crystal  space group  system  method  remark  result  measured
PbZnSSe  P63mc  -  vdW-DF-C09  -  calculated minimum direct band gap 1.564 eV  -
glassy (Al2O3)0.538(SiO2)0.385(ZrO2)0.077  -  -  r2SCAN+rVV10  a learned potential made the glass  harmonic phonon specific heat at 500 K 0.953 J/g·K; harmonic phonon specific heat at 600 K 1.01 J/g·K  -
FeMoO4Cl  P4/nmm  -  r2SCAN+U+rVV10  -  formation energy from the elements -1.67 eV per atom  -
K2Li4AsSb  Pmm2  -  HISS  -  min. optical phonon freq. at Γ (imag. as negative) 64.46 cm^-1  -
Cs2TlCl5  I4mm  -  PET-OMAD-S (machine-learned potential)  -  min. optical phonon freq. at Γ (imag. as negative) 19.87 cm^-1  -
Sc2NiAl8  P4/mmm  -  r²SCAN  -  absolute value of the nuclear quadrupole coupling constant of nickel 2.47 MHz; highest nuclear quadrupole resonance frequency of nickel 1.23 MHz  -
RbAuPo  Pmma  -  r2SCAN+rVV10  -  formation energy relative to the convex hull 0.0 meV per atom; atomization energy per atom 2.97 eV per atom; calculated density 7.34 g/cm3; E_form (SOC) -0.541 eV per atom  -
KAgF4  I4/mcm  -  r²SCAN  -  K 3p orbital occupancy per atom 6.0; mean energy of the filled potassium 3p states measured from the valence band edge -9.25 eV; Ag 4d orbital occupancy per atom 8.9; mean energy of the filled silver 4d states measured from the valence band edge -2.84 eV; F 2p orbital occupancy per atom 5.6; mean energy of the filled fluorine 2p states measured from the valence band edge -1.79 eV  -
monoclinic CuAl(001)/cubic CdS(110)  -  -  r2SCAN+rVV10  this method failed a lab check: work of separation  interfacial work of separation 1.46 J/m²  -
w-AlN  -  -  r2SCANh  -  highest zone-centre mode frequency (LO/TO splitting included) 937 cm^-1  zone-centre LO phonon = 916 cm⁻¹ (single crystal, 298 K, E1, Raman spectroscopy)
MgAgAs-type ScAuSn  -  -  r²SCAN  without LO-TO splitting  top zone-centre optical mode 207 cm^-1  -
rock-salt BaSe  Fm-3m  Se vacancy  r2SCAN+rVV10 with HSE06 band edges  further charges may be stable  photoluminescence linewidth at room temperature for recombination of a valence-band hole with the defect in charge state +1 0.40 eV  -
Bi6CdO4(PO4)4  P-1  -  r²SCAN  -  Vzz at the Cd nucleus 9.56 ×10²¹ V/m²; EFG asymmetry (Cd) 0.91  -
In2Ti2O7  C2/m  Cl on O's site, site 8j at 0.23 0.17 0.21, in the growth that favours it most  r2SCAN with HSE06 band edges  further charges may be stable  defect formation energy of the +1 charge state for EF at the valence band edge -1.76 eV; defect formation energy of the 0 charge state for EF at the valence band edge 2.02 eV; defect formation energy of the -1 charge state for EF at the valence band edge 7.24 eV  -
TiCuGeAs  P4/nmm  -  r²SCAN  -  Ti 3d orbital occupancy per atom 3.0; centroid of the occupied Ti 3d PDOS (EF = 0) -2.35 eV; Cu 3d orbital occupancy per atom 9.7; centroid of the occupied Cu 3d PDOS (EF = 0) -3.72 eV; Ge 4s orbital occupancy per atom 1.3; centroid of the occupied Ge 4s PDOS (EF = 0) -9.17 eV  -
tetragonal MgF2(110)/cubic LaAlO3(110)  -  -  r2SCAN+rVV10  -  interfacial work of separation 1.32 J/m²; shortest interfacial contact distance 1.84 Å; interface dipole 0.80 eV  -
glassy (TiO2)0.444(ZrO2)0.386(Nb2O5)0.17  -  -  r2SCAN+rVV10  a learned potential made the glass  amorphous limit of thermal conductivity (Cahill–Pohl) at room temperature 1.1 W/(m·K); Cahill–Pohl κ_min(T → ∞) 1.3 W/(m·K); longitudinal acoustic velocity 5.88 km s⁻¹; transverse elastic wave velocity 3.08 km s⁻¹  -
Y2CoNiGa4  Amm2  -  r²SCAN  -  Vzz at the Co nucleus 2.62 ×10²¹ V/m²; EFG asymmetry (Co) 0.07; absolute value of the nuclear quadrupole coupling constant of cobalt 26.6 MHz; highest nuclear quadrupole resonance frequency of cobalt 5.69 MHz; Vzz at the Ni nucleus 3.07 ×10²¹ V/m²; EFG asymmetry (Ni) 0.34  -
Ca4SiSb  P4/mmm  -  r²SCAN  -  Drude plasma energy ħΩ_p 2.48 eV; r.m.s. Fermi speed 4.09 ×10⁵ m/s; ρλ 33.6 ×10⁻¹⁶ Ω m²; ωp,min 2.46 eV; max. plasma freq. 2.52 eV; ρ × λ (best axis) 32.6 ×10⁻¹⁶ Ω m²  -
In2Ga2B4AsP7  P1  P1 order with 17% unlike pairs  PET-OMat-S (machine-learned potential)  -  V/N 17.1 Å^3/atom  -
AgGeSeS2(20-1) surface  C2/m  top layer Se, then Ag  r2SCAN+rVV10  -  azimuthally averaged tensile surface stress 0.1 N/m  -
CaMnZnP2  P3m1  -  r²SCAN  -  calculated energy gap 0.92 eV  -
orthorhombic perovskite BaPbO3(121)/rhombohedral KLuS2(10-14)  -  -  r2SCAN+rVV10  -  interfacial work of separation 1.21 J/m²; shortest interfacial contact distance 1.65 Å  -
Fe7O2F14  P-1  -  r2SCAN+U  -  formation energy relative to the convex hull 76 meV per atom; calculated density 3.93 g/cm3  -
Zr3Pd5In  P4/nmm  -  r²SCAN  -  modulus of rigidity (G) 44 GPa; Young modulus 119 GPa  -
PdInNiSn2  P3m1  on the lattice of PdAuNiSn2  optB86b-vdW  -  mean density of states in a window of roughly ±0.2 eV centred on EF 0.507 states/eV per atom  -
Ca/CdSe(0001) interface  -  -  r2SCAN with HSE06 band edges  this method failed a lab check: a barrier's change between two contacts on one III–V crystal; this method failed a lab check: a barrier's change between two nitrides or other such compounds on Si or Ge  Ec − EF at the interface -0.506 eV; EF − Ev at the interface 1.92 eV  -
Sr2Pd4Sn3Si  P-4m2  -  r²SCAN  -  calculated band-gap energy (incl. SOC) 0.00 eV  -
Zr3Co2Pd  P4/mmm  -  r²SCAN  -  PDOS(EF) of zirconium 4d orbitals per eV per atom of Zr 0.86; PDOS(EF) of cobalt 3d orbitals per eV per atom of Co 0.27; PDOS(EF) of palladium 4d orbitals per eV per atom of Pd 0.28  -
Ga4Al  P4/mmm  -  r²SCAN  -  mean Bader atomic volume of gallium 21.0 Å³; mean Bader atomic volume of aluminum 11.8 Å³  -
VWHg  P4/nmm  -  r²SCAN  -  maximum on-site magnetic moment 1.53 Bohr magnetons; magnetization 0.35 T; absolute DOS spin polarization at EF 43 %; energy by which FM order is favored over the best competing order 27 meV per magnetic atom  -
Mn3Ga2Al  Cmmm  -  r²SCAN  -  cell parameter a 3.797 Å; length of lattice vector b 11.41 Å; length of lattice vector c 3.727 Å; calculated density 6.814 g/cm3; average nearest-neighbor distance 2.656 Å  -